Calculated properties

Sn2Au7Ca3Ge2 (Imm2, orthorhombic); r2SCAN; compression modulus: 82 GPa
Nb14ZrHf (Cmmm, orthorhombic); r2SCAN; bare conduction-electron plasma energy Ep: 6.30 eV; minimum unscreened ħω_p over polarizations: 5.59 eV; energy of the lowest plasmon mode: 10.37 eV; negative of the ratio of the real to the imaginary part of the permittivity at 633 nm: 0.39; αs (opaque sample): 30 %; VLT (10 nm film): 26 %
Ag5Ir2 (C2/m, monoclinic); PET-OMAD-S (machine-learned potential); lowest ω_opt(Γ) (< 0 if imaginary): 81.84 cm-1
Ca5Ge3O11 (P-1, triclinic), p-type conduction; r²SCAN + spin-orbit coupling (remark: The holes are so heavy that they may hop rather than move in bands, which the calculation assumes); peak thermoelectric power factor per relaxation time at 300 K: 5.4 ×10¹⁰ W/(m K² s); peak thermoelectric power factor per relaxation time at 600 K: 6.5 ×10¹⁰ W/(m K² s); peak thermoelectric power factor per relaxation time at 900 K: 7.7 ×10¹⁰ W/(m K² s)
Na2Se2 (sodium diselenide) (P63/mmc, hexagonal), p-type conduction; HSE06 + spin-orbit coupling; peak thermoelectric power factor per relaxation time at 300 K: 13 ×10¹⁰ W/(m K² s); peak thermoelectric power factor per relaxation time at 600 K: 37 ×10¹⁰ W/(m K² s); peak thermoelectric power factor per relaxation time at 900 K: 55 ×10¹⁰ W/(m K² s)
Ni2LaGe (R-3m, rhombohedral); r2SCAN; La 5d contribution to N(EF) in states per eV per La atom: 0.67; La 4f contribution to N(EF) in states per eV per La atom: 0.062; Ni 3d contribution to N(EF) in states per eV per Ni atom: 0.52; Ge 4s contribution to N(EF) in states per eV per Ge atom: 0.018; Ge 4p contribution to N(EF) in states per eV per Ge atom: 0.38
In2AgAsTe2 (I-4m2, tetragonal); sX-LDA; calculated energy gap: 0.24 eV
wurtzite zinc(II) oxide (P63mc, hexagonal), lithium-for-zinc substitution paired with a nitrogen-for-oxygen substitution; HSE06 (remark: the host may rearrange around Li_Zn–N_O(+4); a level of Li_Zn(0) may be missing; Li_Zn probably holds its hole too weakly here; the host may rearrange around N_O(+3)); association energy for (Li_Zn–N_O)⁴⁺ from Li_Zn⁰ + N_O³⁺ + h⁺ (positive = bound): 2.95 eV